First-principles data

Sn2OClF (Cmme) / DFT (r2SCAN) / density of states effective mass for electrons: 0.36 mₑ / effective conduction band density of states (300 K): 5.4e+18 cm⁻³ / energy distance from the lowest conduction band to the next: 0.62 eV / m_h*: 1.5 mₑ / m_dh*: 4.8 mₑ / valence band effective density of states N_v at 300 K: 2.7e+20 cm⁻³
SrCaAgZn (Amm2) / DFT (r2SCAN) / unscreened free-carrier plasma energy ħω_p: 4.25 eV / smallest eigenvalue of the unscreened plasma frequency tensor: 3.43 eV / lowest plasmon energy ħω_pl: 9.24 eV / Q_LSP (−ε′/ε″) at 633 nm: 1.0 / solar absorptance of an opaque sample: 28 % / luminous transmittance of a 10 nm thick film: 47 %
La2Si2O7 (P21/c) / DFT (r2SCAN) / pressure derivative of the band gap: 28.7 meV/GPa / calculated band-gap deformation potential dE_g/d ln V: -3.18 eV / calculated direct-gap volume deformation potential a_V: -2.57 eV / bulk modulus: 111 GPa
La3Pd2Al4 (C2/m) / DFT (r2SCAN) / reflectance at 450 nm: 56 % / reflectance at 550 nm: 56 % / reflectance at 633 nm: 58 % / reflectance at 650 nm: 59 %
AgAu6Al2 (C2/m) / DFT (r2SCAN) / absorptive part of the interband relative permittivity at 0.5 eV: 90 / absorptive part of the interband relative permittivity at 0.75 eV: 71 / absorptive part of the interband relative permittivity at 1 eV: 55 / absorptive part of the interband relative permittivity at 1.25 eV: 40 / absorptive part of the interband relative permittivity at 1.5 eV: 27 / absorptive part of the interband relative permittivity at 2 eV: 14
Ba2VO4 (P2_1/c) / hybrid DFT (HSE06) / ε_∞: 3.69 / refractive index n: 1.92 / birefringence Δn: 0.052 / reflectance R (hν < E_g): 0.100 / electronic dipole polarizability: 13.7 Å³ per formula unit
Sr2GeTeSe5 (Cmc2_1) / r²SCAN+rVV10 / DOS at E_F with SOC: 0.11 per eV per atom
GaTh5Se4 (I4/m) / r²SCAN+rVV10 / absorption cross section per particle volume (C_abs/V) for a small sphere immersed in water, 400 to 700 nm: 29 μm²/μm³ / absorption cross section per particle volume (C_abs/V) for a small sphere immersed in water, 700 to 1350 nm: 8.2 μm²/μm³
I4/mmm Pt2Si(100) on P43212 Cu2S(101) / r²SCAN+rVV10 / shortest distance across the interface: 2.39 Å / interface dipole potential: 0.40 eV
ordered Sr0.5Ca0.5YAu2Zn2 (C2/m) / DFT-PBEsol (remark: doubtful: the average over energy may be far from the value at the Fermi level itself, and can even change the other way) / density of states within about 0.4 eV of the Fermi energy: 0.623 states/eV per atom
GePTe (Pnna) / r²SCAN with spin–orbit coupling / valence-band spin splitting: 0.00 meV / spin-splitting coefficient α_VB: 0.00 eV Å / magnitude of the conduction-band spin splitting: 0.00 meV / conduction band spin splitting parameter α_c: 0.00 eV Å
BaNi(SeO3)2 (C2/c), at 300 K / r²SCAN+U / median phonon group velocity (heat-carrying modes, κ_max direction): 2.0 km s⁻¹ / median lifetime of heat-carrying phonons along the direction of highest thermal conductivity: 5.3 ps
MnFe3PdCo5 (Pmm2) / DFT-PBEsol (remark: doubtful) / lowest q = 0 optical phonon frequency ν_opt (minus sign if imaginary): 62.17 cm⁻¹
Mn3SiC (Cmcm) / DFT (r2SCAN) / bulk modulus: 187 GPa
Mg2InH2 (I4/mmm) / DFT-PBEsol / magnetic moment per atom: 0.00 Bohr magnetons per atom
Rb2AuVS4 (Fddd) / r²SCAN+rVV10 / mean net atomic charge of Rb from Bader analysis: 0.84 e / mean net atomic charge of Au from Bader analysis: 0.04 e / mean net atomic charge of V from Bader analysis: 1.57 e / mean net atomic charge of S from Bader analysis: -0.82 e